Computed values

Sc2MnSi (Amm2, No. 38) / r2SCAN meta-GGA / electrons per atom (filled shells, Sc 3d) 1.9 / band centre from the Fermi level (filled shells, Sc 3d) -1.51 eV / electrons per atom (filled shells, Mn 3d) 5.6 / band centre from the Fermi level (filled shells, Mn 3d) -2.82 eV / electrons per atom (filled shells, Si 3p) 3.4 / band centre from the Fermi level (filled shells, Si 3p) -2.65 eV
AgPdCrO4 (Imma, No. 74), T = 600 K / r²SCAN+U / lattice thermal conductivity 3.4 W/(m K) / isotopically pure lattice thermal conductivity 3.4 W/(m K) / lattice thermal conductivity in 100 nm grains 2.8 W/(m K) / lattice thermal diffusivity 1.0 mm²/s / isochoric heat capacity 3.24 MJ/(m³ K) / heat capacity weighted anharmonic linewidth percent of frequency 2.6
RbNa2AcCl6 (R3, No. 146) / r²SCAN+rVV10 / distance to the next valence band 0.00 eV
RbK3Pd2P2 (Pm, No. 6) / r²SCAN+rVV10 / site moments (Pd) 0.15 μB
CsPbCuF6 (Imma, No. 74) / r2SCAN meta-GGA / formation energy -2.33 eV per atom
HfPt2Au (I4/mmm), +0.5% biaxial strain in the (001) plane / HSE06 hybrid DFT / lowest optical phonon at the zone centre (negative if imaginary) 110.3 cm⁻¹
Bi2Se3(0001) [R-3m] deposited on AlF3(01-12) [R-3c] / r²SCAN+rVV10 with HSE06 band edges / valence offset (film less substrate) 7.66 eV / conduction offset (film less substrate) -2.87 eV
MgO, oxygen self-interstitial / r²SCAN with HSE06 band edges (remark: further charges may be stable) / transition level above valence band (+1/0) 0.87 eV / transition level below conduction band (+1/0) 5.67 eV / transition level above valence band (0/-2) 5.02 eV / transition level below conduction band (0/-2) 1.52 eV
Zn2TeSe (P3m1, No. 156), tellurium antisite on the zinc site, Wyck. 1b, frac. coords. 1/3 2/3 0.47 / r²SCAN+rVV10 with HSE06 band edges / zero phonon line (electron capture at charge +1) 0.92 eV / relaxation energy (electron capture at charge +1) 0.36 eV / mean phonon energy (electron capture at charge +1) 18 meV / lower bound on the Huang Rhys factor (electron capture at charge +1) 20.3 / classical barrier to nonradiative capture (electron capture at charge +1) 0.22 eV / emission peak if radiative (electron capture at charge +1) 0.56 eV
Bi2CuNbO6 (P21/c, No. 14) / r2SCAN meta-GGA / electron effective mass 0.74 electron masses
GaAs, sulfur–vacancy complex (S_As–V_As) / r2SCAN meta-GGA (remark: the host may rearrange around S_As–v_As(0); S_As–v_As(-1) can rearrange into a lower defect; the host may rearrange around S_As–v_As(-1); S_As–v_As can rearrange into a lower defect) / transition level above valence band (0/-1) 1.02 eV
NiP2O7 (P21) / r²SCAN+U / mean Bader charge (Ni) 1.70 e / mean Bader charge (P) 3.87 e / mean Bader charge (O) -1.35 e
Nd5As2O10Cl (C2/m) / r2SCAN meta-GGA / static dielectric constant 21.8
BaY2MgO5 (Immm, No. 71) / HSE06 hybrid DFT / calculated least direct gap 4.48 eV / calculated band gap with spin-orbit coupling 4.48 eV
GeSbTe3 (R-3, No. 148) / r²SCAN+rVV10 / formation energy -0.11 eV per atom
CrSnO2 (P63/mmc, No. 194) / r²SCAN+U / nearest neighbours (Cr–O) 2.02 Å / nearest neighbours (Sn–O) 2.29 Å